Calculated properties

Within r²SCAN with spin–orbit coupling, AgCuIn2Te2Se2 (C2) (remark: The undoped crystal's own electrons and holes change the coefficient by 10 μV/K or more up to 10¹⁸ per cm³ at 300 K, up to 10¹⁹ at 600 K and up to 10²⁰ at 900 K, and the second set's often at heavier doping and lower temperature too. Those values, of which some even have their sign reversed, hang on the gap, and on giving electrons and holes the same relaxation time. r2SCAN usually makes a gap too narrow. HSE06 gives these bands a gap of 0.65 eV) is found to have a S (undoped, highest-σ direction, 300 K) of -185 μV K⁻¹, a S (undoped, highest-σ direction, 600 K) of -114 μV K⁻¹, a S (undoped, highest-σ direction, 900 K) of -93 μV K⁻¹, a Seebeck coeff. (intrinsic, 2nd most conductive direction, 300 K) of -212 μV K⁻¹, a Seebeck coeff. (intrinsic, 2nd most conductive direction, 600 K) of -123 μV K⁻¹ and a Seebeck coeff. (intrinsic, 2nd most conductive direction, 900 K) of -97 μV K⁻¹. TcP3 (Pnma) was studied in r²SCAN with spin–orbit coupling (remark: The undoped crystal's own electrons and holes change the coefficient by 10 μV/K or more up to 10¹⁹ per cm³ at 600 K and up to 10²⁰ at 900 K, and the second set's often at heavier doping and lower temperature too. Those values, of which some even have their sign reversed, hang on the gap, and on giving electrons and holes the same relaxation time. r2SCAN usually makes a gap too narrow. HSE06 gives these bands a gap of 0.90 eV), where its Seebeck coefficient along c at zero doping and T = 300 K equals 16 μV K⁻¹, its Seebeck coefficient along c at zero doping and T = 600 K equals 31 μV K⁻¹ and its Seebeck coefficient along c at zero doping and T = 900 K equals 14 μV K⁻¹. chalcopyrite ZnGeSb2 (I-42d) was studied in r²SCAN with spin–orbit coupling (remark: The undoped crystal's own electrons and holes change the coefficient by 10 μV/K or more up to 10¹⁸ per cm³ at 300 K, up to 10¹⁹ at 600 K and up to 10²⁰ at 900 K, and the second set's often at heavier doping and lower temperature too. Those values, of which some even have their sign reversed, hang on the gap, and on giving electrons and holes the same relaxation time. r2SCAN usually makes a gap too narrow. HSE06 gives these bands a gap of 0.47 eV), where its Seebeck coefficient along a at zero doping and T = 300 K equals -132 μV K⁻¹, its Seebeck coefficient along a at zero doping and T = 600 K equals -110 μV K⁻¹, its Seebeck coefficient along a at zero doping and T = 900 K equals -101 μV K⁻¹, its Seebeck coefficient along c at zero doping and T = 300 K equals -116 μV K⁻¹, its Seebeck coefficient along c at zero doping and T = 600 K equals -105 μV K⁻¹ and its Seebeck coefficient along c at zero doping and T = 900 K equals -96 μV K⁻¹. Cu2CdGeTe3Se (Cm) was studied in HSE06 with spin–orbit coupling, where its S (undoped, highest-σ direction, 300 K) equals -56 μV K⁻¹, its S (undoped, highest-σ direction, 600 K) equals -133 μV K⁻¹, its S (undoped, highest-σ direction, 900 K) equals -119 μV K⁻¹, its Seebeck coeff. (intrinsic, 2nd most conductive direction, 300 K) equals -393 μV K⁻¹, its Seebeck coeff. (intrinsic, 2nd most conductive direction, 600 K) equals -166 μV K⁻¹ and its Seebeck coeff. (intrinsic, 2nd most conductive direction, 900 K) equals -93 μV K⁻¹. Within r²SCAN with spin–orbit coupling, La3CuSnSe7 (P6_3) is found to have a Seebeck coefficient along a at zero doping and T = 900 K of 81 μV K⁻¹ and a Seebeck coefficient along c at zero doping and T = 900 K of -685 μV K⁻¹. WMoS4 (Cmm2) was studied in HSE06 with spin–orbit coupling, where its thermoelectric power of the undoped crystal at 900 K equals -60 μV K⁻¹. Within HSE06 with spin–orbit coupling, BaGe7P12 (R-3) is found to have a Seebeck coefficient along a at zero doping and T = 900 K of 213 μV K⁻¹ and a Seebeck coefficient along c at zero doping and T = 900 K of 37 μV K⁻¹. YCuW2O8 (P-1) was studied in r²SCAN with spin–orbit coupling (remark: The undoped crystal's own electrons and holes change the coefficient by 10 μV/K or more up to 10¹⁸ per cm³ at 900 K, and the second set's often at heavier doping and lower temperature too. Those values hang on the gap, and on giving electrons and holes the same relaxation time. r2SCAN usually makes a gap too narrow. HSE06 gives these bands a gap of 2.35 eV), where its S (undoped, highest-σ direction, 600 K) equals -544 μV K⁻¹, its S (undoped, highest-σ direction, 900 K) equals -409 μV K⁻¹, its Seebeck coeff. (intrinsic, 2nd most conductive direction, 600 K) equals -984 μV K⁻¹, its Seebeck coeff. (intrinsic, 2nd most conductive direction, 900 K) equals -702 μV K⁻¹ and its Seebeck coefficient α without doping (third most conductive axis, T = 900 K) equals -123 μV K⁻¹.